Computed values

Formula; Symmetry; Method; Remark; Formation energy [eV/atom]; measured
TiMnSb2; P-3m1; r²SCAN+rVV10; -; -0.42; -
BaPtBi3; I4mm; DFT-PBEsol; -; -0.48; -
TlCrSnS4; Pm; r²SCAN+rVV10; -; -0.73; -
K2CoO3; C2/m; r²SCAN+U; -; -1.40; -
Tl5Se2Br; I4/mcm; r²SCAN+rVV10; -; -0.57; formation enthalpy -0.4979 eV/atom (298 K, EMF)
LiMgAs; F-43m; r²SCAN+rVV10; -; -0.89; -
SrLu2Al2O7; I4/mmm; PBE0; -; -3.34; -
La2Al; I4/mcm; DFT-PBE; -; -0.22; -
Zr3As; I-4; DFT-r2SCAN; -; -0.82; -
KCuHfS3; Cmcm; r²SCAN+rVV10; -; -1.49; -
Be4SiN4; P-43m; DFT-PBE; -; -0.99; -
Sr6InSbO2; Fm-3m; DFT-PBE; -; -1.48; -
WNi; Pm-3m; DFT-PBEsol; -; 0.32; -
HgTaO3; P-31m; r²SCAN+rVV10; -; -2.24; -
NaLa(O2)2; I-42d; DFT-r2SCAN; -; -1.89; -
TiO2(B); C2/m; DFT-r2SCAN; -; -3.37; TiO2 (phase not stated): formation enthalpy -944.7 kJ/mol (298 K)
Fe8Ga2C; Cmmm; DFT-r2SCAN; -; 0.01; -
TiNi2B; Fm-3m; DFT-PBEsol; -; -0.19; -
rutile RuO2; -; DFT (LDA); -; -1.51; formation enthalpy -72.8 kcal/mol (298 K)
K4MgH6; R-3c; r²SCAN+rVV10; -; -0.32; -
Na2HgO2; I4/mmm; DFT-r2SCAN; -; -1.18; -
CuSc3SiS7; P63; DFT-r2SCAN; -; -1.52; -
LiLuMo2O8; C2/m; r²SCANh; -; -2.54; -
KTi4As5; P-6m2; DFT-r2SCAN; -; -0.91; -
Fe4O3(PO4)2; P-1; r²SCAN+rVV10; -; -2.02; -
NaNO3; Cc; DFT-r2SCAN; -; -0.97; NaNO3 (R-3c): formation enthalpy -467.85 kJ/mol (298 K)
AgCuIn4; Cmme; optB88-vdW; doubtful: it includes the strain energy of another functional's geometry; 0.04; -
Sb2Te3; R3m; rev-vdW-DF2; -; -0.10; Sb2Te3 (rhombohedral, R-3m): formation enthalpy -56.5 kJ/mol (298 K)
LuGa2; Imma; DFT-r2SCAN; -; -0.63; -
HfCuGe; I4/mmm; DFT-r2SCAN; -; -0.55; -
Ba2EuBiO6; R-3; DFT-r2SCAN; -; -2.48; -
PdP2O6; Pmna; DFT-r2SCAN; -; -1.87; -